Calculated properties

## VRb₂Br₅ (space group I4mm)
r2SCAN meta-GGA results
density: 3.526 g/cm³
mean distance to the nearest neighbour: 2.756 Å
lattice constant a: 7.860 Å
lattice constant c: 9.474 Å
mean distance from the V site to its 5 nearest neighbours: 2.484 Å

## Zr₅HfC₅ (space group C2/m)
r2SCAN meta-GGA results
density: 7.41 g/cm³
energy above competing phases: 51 meV/atom
cohesive energy: 7.56 eV/atom
states at Fermi level: 0.32 per eV per atom

## Ti₅ZrC₃ (space group C2/m)
r2SCAN meta-GGA results
density: 4.88 g/cm³
energy above competing phases: 71 meV/atom
cohesive energy: 6.45 eV/atom
states at Fermi level: 0.60 per eV per atom

## SiAlLiBaOx glass (Si:Al:Li:Ba = 47:29:17:7)
r²SCAN+rVV10 results
remark: a learned potential made the glass
density: 2.84 g/cm³

## CoFeWVSi₂ (space group Pmc2₁)
DFT (PBEsol) results
density: 9.35 g/cm³
energy above competing phases: 36 meV/atom
states at Fermi level: 0.37 per eV per atom

## Ti₅Ge₃ (space group P6₃/mcm)
r2SCAN meta-GGA results
density: 5.92 g/cm³
energy above competing phases: -44 meV/atom
cohesive energy: 5.12 eV/atom
states at Fermi level: 0.55 per eV per atom

## Sc₄CdP₄S (space group R3m)
r2SCAN meta-GGA results
density: 2.879 g/cm³
mean distance to the nearest neighbour: 2.527 Å
lattice constant a: 4.183 Å
lattice constant c: 51.19 Å
mean distance from the Sc site to its 4 nearest neighbours: 2.554 Å

## Zr-Hf-O-N glass (cation ratio Zr:Hf = 90:10, N/(N+O) = 0.09)
r²SCAN+rVV10 results
remark: a learned potential made the glass
density: 5.945 g/cm³
Young's modulus: 147.857 GPa
mean coordination of the cations: 6.420
mean bond length: 2.137 Å
formation energy: -3.466 eV/atom

## amorphous Hf54Mg31Al15 oxynitride with 35% N
r²SCAN+rVV10 results
remark: a learned potential made the glass
density: 7.316 g/cm³
Young's modulus: 156.060 GPa
mean coordination of the cations: 5.249
mean bond length: 2.071 Å
formation energy: -2.714 eV/atom

## Sr5NiPd2Zn2 (space group Cmc21)
r2SCAN meta-GGA results
density: 4.87 g/cm³
cohesive energy: 2.83 eV/atom
states at Fermi level: 0.51 per eV per atom

## Si-Y-O-N glass (cation ratio Si:Y = 61:39, N/(N+O) = 0.27)
r²SCAN+rVV10 results
remark: a learned potential made the glass
density: 3.77 g/cm³

## Tl₂Pd (space group I4/mcm)
r2SCAN meta-GGA results
density: 12.65 g/cm³
energy above competing phases: 5 meV/atom
cohesive energy: 2.92 eV/atom
states at Fermi level: 0.40 per eV per atom